compound	symmetry	functional	result
Mg6In12Ga	R-3	r2SCAN	per-atom electron population of the occupied In(5s) states 1.4; centre of gravity of the occupied In 5s states with respect to the Fermi energy -4.91 eV; per-atom electron population of the occupied In(5p) states 2.2; centre of gravity of the occupied In 5p states with respect to the Fermi energy -3.22 eV; per-atom electron population of the occupied Ga(4s) states 1.5; centre of gravity of the occupied Ga 4s states with respect to the Fermi energy -5.73 eV
cubic MgRh2V	Fm-3m, cubic	r2SCAN	per-atom electron population of the occupied V(3d) states 3.8; centre of gravity of the occupied V 3d states with respect to the Fermi energy -2.29 eV; per-atom electron population of the occupied Rh(4d) states 8.5; centre of gravity of the occupied Rh 4d states with respect to the Fermi energy -3.09 eV
monoclinic La2PdSi	P21/m, monoclinic	r2SCAN	per-atom electron population of the occupied La(5d) states 2.0; centre of gravity of the occupied La 5d states with respect to the Fermi energy -1.97 eV; per-atom electron population of the occupied La(4f) states 0.2; centre of gravity of the occupied La 4f states with respect to the Fermi energy -1.61 eV; per-atom electron population of the occupied Pd(4d) states 9.2; centre of gravity of the occupied Pd 4d states with respect to the Fermi energy -3.43 eV
C6H2Cl4	P21/c	r2SCAN+rVV10	per-atom electron population of the occupied C(2p) states 2.9; per-atom electron population of the occupied H(1s) states 0.7; H 1s-band center vs. VBM (occupied states) -6.13 eV; per-atom electron population of the occupied Cl(3p) states 5.1; Cl 3p-band center vs. VBM (occupied states) -3.28 eV
orthorhombic Ca2MgSb2	Cmc21, orthorhombic	r2SCAN+rVV10	per-atom electron population of the occupied Sb(5s) states 1.8; Sb 5s-band center vs. VBM (occupied states) -8.86 eV; per-atom electron population of the occupied Sb(5p) states 4.9; Sb 5p-band center vs. VBM (occupied states) -1.90 eV
ZnTi4N2S	P-6m2	r2SCAN	per-atom electron population of the occupied S(3p) states 4.6; centre of gravity of the occupied S 3p states with respect to the Fermi energy -5.66 eV
orthorhombic GaLaSi	Pmma, orthorhombic	r2SCAN	per-atom electron population of the occupied La(5d) states 2.2; centre of gravity of the occupied La 5d states with respect to the Fermi energy -2.17 eV; per-atom electron population of the occupied La(4f) states 0.1; centre of gravity of the occupied La 4f states with respect to the Fermi energy -1.81 eV; per-atom electron population of the occupied Ga(4s) states 1.0; centre of gravity of the occupied Ga 4s states with respect to the Fermi energy -7.29 eV
tetragonal Mn2Rh3Ti	P4/mmm, tetragonal	r2SCAN	per-atom electron population of the occupied Ti(3d) states 2.7; centre of gravity of the occupied Ti 3d states with respect to the Fermi energy -2.82 eV; per-atom electron population of the occupied Mn(3d) states 5.5; centre of gravity of the occupied Mn 3d states with respect to the Fermi energy -2.65 eV; per-atom electron population of the occupied Rh(4d) states 8.4; centre of gravity of the occupied Rh 4d states with respect to the Fermi energy -2.83 eV
Ti8InBi2	C2/m	r2SCAN	per-atom electron population of the occupied Bi(6s) states 1.6; centre of gravity of the occupied Bi 6s states with respect to the Fermi energy -11.99 eV; per-atom electron population of the occupied Bi(6p) states 3.7; centre of gravity of the occupied Bi 6p states with respect to the Fermi energy -3.80 eV
orthorhombic SSc3Se2	Immm, orthorhombic	r2SCAN	per-atom electron population of the occupied Sc(3d) states 2.0; centre of gravity of the occupied Sc 3d states with respect to the Fermi energy -3.31 eV; per-atom electron population of the occupied Se(4p) states 4.8; centre of gravity of the occupied Se 4p states with respect to the Fermi energy -5.07 eV; per-atom electron population of the occupied S(3p) states 4.7; centre of gravity of the occupied S 3p states with respect to the Fermi energy -5.85 eV
rhombohedral La4O12Ti3	R-3, rhombohedral	r2SCAN	per-atom electron population of the occupied O(2p) states 4.8; O 2p-band center vs. VBM (occupied states) -1.89 eV
K3Ac3ZrS8	R-3m	r2SCAN+rVV10	per-atom electron population of the occupied K(3p) states 6.0; K 3p-band center vs. VBM (occupied states) -12.40 eV; per-atom electron population of the occupied Ac(6d) states 1.7; per-atom electron population of the occupied Ac(5f) states 0.5; Ac 5f-band center vs. VBM (occupied states) -1.88 eV; per-atom electron population of the occupied Zr(4d) states 2.5
orthorhombic F19Fe10O	Amm2, orthorhombic	r2SCAN+U	per-atom electron population of the occupied Fe(3d) states 6.1; Fe 3d-band center vs. VBM (occupied states) -3.77 eV; per-atom electron population of the occupied O(2p) states 5.2; O 2p-band center vs. VBM (occupied states) -3.58 eV; per-atom electron population of the occupied F(2p) states 5.7; F 2p-band center vs. VBM (occupied states) -5.74 eV
C32H24N2O14Rh2	P-1	r2SCAN+rVV10	per-atom electron population of the occupied C(2p) states 2.6; C 2p-band center vs. VBM (occupied states) -5.66 eV; per-atom electron population of the occupied O(2p) states 4.2; O 2p-band center vs. VBM (occupied states) -5.87 eV
C18H20CuN6O10	P-1	r2SCAN+rVV10	per-atom electron population of the occupied N(2p) states 3.1; N 2p-band center vs. VBM (occupied states) -4.86 eV; per-atom electron population of the occupied H(1s) states 0.6; H 1s-band center vs. VBM (occupied states) -5.90 eV
monoclinic Bi2IS4Sb	C2/m, monoclinic	r2SCAN+rVV10	per-atom electron population of the occupied Bi(6s) states 2.0; Bi 6s-band center vs. VBM (occupied states) -10.66 eV; per-atom electron population of the occupied Bi(6p) states 2.2; per-atom electron population of the occupied Sb(5s) states 1.9; Sb 5s-band center vs. VBM (occupied states) -8.19 eV; per-atom electron population of the occupied Sb(5p) states 2.3
cubic Cl6Cs2NaTb	Fm-3m, cubic	r2SCAN+rVV10	per-atom electron population of the occupied Cs(5p) states 6.0; Cs 5p-band center vs. VBM (occupied states) -5.81 eV; per-atom electron population of the occupied Tb(5d) states 1.7; per-atom electron population of the occupied Cl(3p) states 5.6; Cl 3p-band center vs. VBM (occupied states) -0.97 eV
monoclinic Rb2SSeTeTi	C2/m, monoclinic	r2SCAN+rVV10	per-atom electron population of the occupied Te(5p) states 4.8; Te 5p-band center vs. VBM (occupied states) -0.87 eV; per-atom electron population of the occupied Se(4p) states 4.8; Se 4p-band center vs. VBM (occupied states) -2.35 eV; per-atom electron population of the occupied S(3p) states 4.9; S 3p-band center vs. VBM (occupied states) -1.83 eV
monoclinic Ba2HMnO9V2	P21/m, monoclinic	r2SCAN+U	per-atom electron population of the occupied O(2p) states 5.0; O 2p-band center vs. VBM (occupied states) -2.96 eV; per-atom electron population of the occupied H(1s) states 0.3; H 1s-band center vs. VBM (occupied states) -7.09 eV
tetragonal AgOPrSe	P4/nmm, tetragonal	r2SCAN	per-atom electron population of the occupied Se(4p) states 4.9; Se 4p-band center vs. VBM (occupied states) -2.34 eV
orthorhombic CuPPtSe2	Cmc21, orthorhombic	r2SCAN	per-atom electron population of the occupied Cu(3d) states 9.7; centre of gravity of the occupied Cu 3d states with respect to the Fermi energy -2.71 eV; per-atom electron population of the occupied Pt(5d) states 8.6; centre of gravity of the occupied Pt 5d states with respect to the Fermi energy -4.94 eV; per-atom electron population of the occupied P(3p) states 3.3; centre of gravity of the occupied P 3p states with respect to the Fermi energy -5.15 eV
Li3(NH)(NH2)	Pm	r2SCAN	per-atom electron population of the occupied N(2p) states 4.6; N 2p-band center vs. VBM (occupied states) -2.68 eV; per-atom electron population of the occupied H(1s) states 0.4; H 1s-band center vs. VBM (occupied states) -6.25 eV
triclinic C18H14BrNO2	P-1, triclinic	r2SCAN+rVV10	per-atom electron population of the occupied C(2p) states 2.7; C 2p-band center vs. VBM (occupied states) -5.46 eV; per-atom electron population of the occupied H(1s) states 0.7; H 1s-band center vs. VBM (occupied states) -6.32 eV; per-atom electron population of the occupied O(2p) states 4.0; O 2p-band center vs. VBM (occupied states) -5.85 eV
monoclinic IrLiLu2O6	P21/c, monoclinic	r2SCAN	per-atom electron population of the occupied O(2p) states 4.9; O 2p-band center vs. VBM (occupied states) -3.70 eV